Calculated properties

formula	symmetry	theory	result
Heusler MnRh2Ge	Fm-3m	SevenNet-0 (machine-learned potential)	unit cell volume (16 atoms) 225.7 Å³; volume per atom 14.10 Å³
MgSn₇	Fm-3m, No. 225	DFT (PBE)	conventional cell volume 871.4 Å³; number of atoms in the cell 32
GeGa₂Te₄	I-4m2, No. 119	MACE-MPA-0 (machine-learned potential)	unit-cell volume 393.7 Å³; number of atoms in the cell 14
Zr₂SeS	P-3m1, No. 164	r2SCAN meta-GGA	volume of the unit cell 301.2 Å³; number of formula units Z 4; volume per atom 18.82 Å³
Mg₂TeS	P-4m2, No. 115	DFT (PBE)	cell volume 113.5 Å³; number of formula units Z 1
FePtO₃	Cmmm, No. 65	DFT (PBEsol)	cell volume 213.4 Å³; number of atoms in the cell 20
herzenbergite (tin monosulfide)	-	r2SCAN meta-GGA	unit-cell volume 204.2 Å³; number of formula units Z 4
HfZrO	Cmmm	r2SCAN meta-GGA	unit cell volume 188.8 Å³; number of formula units Z 4
InAlP₂	Cm, No. 8	PET-OMat-S (machine-learned potential)	unit cell volume 188.0 Å³; number of formula units Z 2
In₂Al₃As₅	I-4m2, No. 119	TM	volume of the conventional unit cell 492.2 Å³; number of formula units Z 2; volume per atom 24.61 Å³
DyCo₃B₂	P6/mmm, No. 191	PET-OMat-S (machine-learned potential)	conventional cell volume 65.06 Å³; number of formula units Z 1
ZrVGe	I4/mmm, No. 139	r2SCAN meta-GGA	unit cell volume (Z = 4) 205.6 Å³
TiMo	Pm-3m, No. 221	DFT-LDA	cell volume V 29.64 Å³; number of formula units Z 1; volume per atom 14.82 Å³
LiGe₂P₃	Imm2, No. 44	PET-OMat-S (machine-learned potential)	unit cell volume (Z = 2) 250.1 Å³; volume per atom 20.84 Å³
La2(SeO3)3	Pnma	r2SCAN meta-GGA	unit-cell volume (56 atoms) 862.4 Å³; volume per atom 15.40 Å³
Ti₃SeS₅	P31m, No. 157	rVV10	unit cell volume 180.8 Å³; number of atoms in the cell 9
lithium iodate	P6₃, No. 173	r2SCAN+D3	conventional cell volume (Z = 2) 129.7 Å³; volume per atom 12.97 Å³
chalcopyrite silver indium sulfide	-	M06-SX	volume of the unit cell (16 atoms) 393.8 Å³; volume per atom 24.61 Å³
CoMn₃MoN₅	Cmc2₁, No. 36	r2SCAN meta-GGA	cell volume (Z = 4) 384.0 Å³
ordered GeSe₀.₂₅Te₀.₇₅	Cmmm, No. 65	DFT (PBEsol)	volume of the unit cell (16 atoms) 394.8 Å³; volume per atom 24.67 Å³
Nb₃H₂	C2/m, No. 12	r2SCAN meta-GGA	unit-cell volume 119.4 Å³; number of atoms in the cell 10
ThCr₄C₄	I4/m, No. 87	r2SCAN meta-GGA	unit cell volume 207.4 Å³; number of atoms in the cell 18
NbIrCo	P6₃/mmc, No. 194	r2SCAN meta-GGA	conventional cell volume 82.88 Å³; number of formula units Z 2
RuPt2	Immm	DFT (PBE)	volume of the unit cell 89.71 Å³; number of formula units Z 2
BaAg₃In	I4mm, No. 107	DFT (PBEsol)	unit cell volume (10 atoms) 251.8 Å³; volume per atom 25.18 Å³
TiNb3Co7Cu	R3m	PET-OMat-S (machine-learned potential)	unit cell volume (hexagonal axes) 457.4 Å³; number of atoms in the cell 36
TaNb₃As₂P₂	Cm, No. 8	PET-OMat-S (machine-learned potential)	unit-cell volume (16 atoms) 271.1 Å³
TiW₃Fe₈	P3m1, No. 156	DFT-LDA	conventional cell volume 137.2 Å³; number of atoms in the cell 12
Ge₂MoO₆	C2/c, No. 15	r2SCAN+U	unit cell volume 475.9 Å³; number of formula units Z 4
Al₃Ag	P4/mmm, No. 123	PET-OMAD-S (machine-learned potential)	cell volume 64.55 Å³; number of formula units Z 1; volume per atom 16.14 Å³
α-zirconium nitride iodide	Pmmn, No. 59	rev-vdW-DF2	volume of the conventional unit cell 145.6 Å³; number of atoms in the cell 6
Zn2SnSiN4	Pc	PET-OMAD-S (machine-learned potential)	unit cell volume 188.5 Å³; number of atoms in the cell 16; volume per atom 11.78 Å³